Computed values

Task: estimate the LDA result for Sn2Zr2CGe3 (space group R3m, No. 160).
Answer: unit-cell volume (hexagonal axes, Z = 3) 561.4 Å³ and volume per atom 23.39 Å³

Task: estimate the r2SCAN result for magnesium chloride (space group Pnma, No. 62).
Answer: unit cell volume (Z = 4) 267.2 Å³

Task: estimate the LDA result for mercury indium selenide (space group I-4, No. 82).
Answer: unit cell volume 378.3 Å³ and number of formula units Z 2

Q: What does PET-OMAD-S (machine-learned potential) give for InGa3Al3Sb7 (space group Cm, No. 8)?
A: The conventional cell volume is 828.6 Å³ and the number of formula units Z is 2.